DFT results

Q: What does r²SCAN+U give for Li₂Ni₂PtO₆ (No. 12)?
A: The magnetic moment per atom is 0.00 μB/atom.

Task: estimate the r²SCAN result for BaCa₂MgSi₂O₈ (No. 147) (600 K).
Answer: phonon frequency below which 50% of the heat is carried 89 cm^-1 and phonon frequency below which 90% of the heat is carried 406 cm^-1